{"formula": "Ca3MgC6", "sg": "Pm", "xc": "r²SCAN", "volume [Å³ per atom]": 15.8}
{"formula": "Ba3Hf2VO9", "sg": "C2/m", "xc": "r2SCAN+U", "dE_g/dP [meV/GPa]": -15.0, "calculated volume deformation potential of the band gap a_V [eV]": 2.50, "calculated volume deformation potential of the minimum direct band gap [eV]": 2.33, "volume dependence of the magnetic moment, ∂ln m/∂ln V": 0.68, "K [GPa]": 167}
{"formula": "AuPd2La2", "sg": "Cmmm", "xc": "r²SCAN", "incompressibility [GPa]": 81}
{"formula": "Ti4As2O11", "sg": "C2/c", "xc": "r²SCAN", "E_form [eV per atom]": -2.69}
{"formula": "Cs3Ge2Br7", "sg": "I4/mmm", "xc": "r2SCAN+rVV10", "E_form [eV per atom]": -1.37}
{"formula": "zinc-blende indium phosphide", "sg": "F-43m", "case": "defect pair of a nitrogen substitutional on phosphorus and an indium monovacancy", "xc": "HSE06", "remark": "N_P–v_In(0) can rearrange into a lower defect; the host may rearrange around N_P–v_In(0); N_P–v_In can rearrange into a lower defect", "metastable transition level ε(0/-) measured from the VBM [eV]": 0.56, "metastable transition level ε(0/-) measured down from the CBM [eV]": 0.80}
{"formula": "NiAg2Cs3Cl9", "sg": "P-3m1", "xc": "r2SCAN+U+rVV10", "largest sphere-integrated spin magnetic moment [μ_B]": 1.59}
{"formula": "Zn7Nb6", "sg": "R-3m", "case": "isolated Ba impurity", "xc": "r²SCAN", "remark": "it replaces Nb", "enthalpy of solution at saturation [eV]": 3.61, "solute misfit volume [Å³ per solute atom]": 16.2}